At the HSEsol level, a sheet of rhombohedral MnFeP2Te6 (R3) (layer count 1) shows a calculated bandgap energy of 0.00 eV. At the DFT (r2SCAN) level, tetragonal Na2PbNP (P4/mmm) shows a calculated bandgap energy of 0.00 eV. At the GW (G0W0@PBE) level, antifluorite rubidium selenide ((001) biaxial strain, ε = -1.2%) shows a calculated bandgap energy of 3.33 eV. When AlP (F-43m) at ambient pressure is measured, the band gap is 2.45 eV (300 K). At the GW (G0W0@PBE) level, zinc-blende aluminum phosphide (under an applied pressure of 1.5 GPa) shows a calculated bandgap energy of 2.28 eV.